{"formula": "Sr3Cr(BO3)3", "sg": "R-3, #148", "xc": "HSE06", "calculated band gap [eV]": 4.87}
{"formula": "Ca2MnO4", "sg": "Pbam", "xc": "HSE06", "calculated band gap [eV]": 2.80}
{"formula": "La3YB4S12", "sg": "Pm, #6", "xc": "DSH", "calculated band gap [eV]": 3.22}
{"formula": "Na2MgPuS4", "sg": "P2/m", "xc": "r²SCAN", "calculated band gap [eV]": 0.93}
{"formula": "Ca2MnGa3", "sg": "P63/mmc, #194", "xc": "r²SCAN", "calculated band gap [eV]": 0.00}
{"formula": "Mg3H4O", "sg": "R-3m, #166", "xc": "r2SCAN+rVV10", "calculated band gap [eV]": 4.16}
{"formula": "Cu2MgSiTe4", "sg": "I-42m", "xc": "HSE06", "calculated band gap [eV]": 1.56}
{"formula": "NpMoO4", "sg": "Cmmm, #65", "xc": "r2SCAN+U", "calculated band gap [eV]": 0.56}
{"formula": "Al4Si2SeS", "sg": "Aem2, #39", "xc": "r²SCAN", "calculated band gap [eV]": 0.52}
{"formula": "BaRh2Si2", "sg": "Fddd, #70", "xc": "HSE06", "calculated band gap [eV]": 0.00}
{"formula": "CsLiMgO2", "sg": "C2/m", "xc": "HSE06", "calculated band gap [eV]": 5.02}
{"formula": "Ir4As4TeSe3", "sg": "R3, #146", "xc": "HISS", "calculated band gap [eV]": 2.23}
{"formula": "KBO2", "sg": "R-3c", "xc": "vdW-DF-cx", "calculated band gap [eV]": 4.41}
{"formula": "Ca2Ga6SiGe", "sg": "Amm2", "xc": "PBEsol", "calculated band gap [eV]": 0.00}
{"formula": "Th2N2Te", "sg": "I4/mmm, #139", "xc": "r²SCAN", "calculated band gap [eV]": 2.04}
{"formula": "BaCoNiGe2", "sg": "I-4m2, #119", "xc": "r²SCAN", "calculated band gap [eV]": 0.00}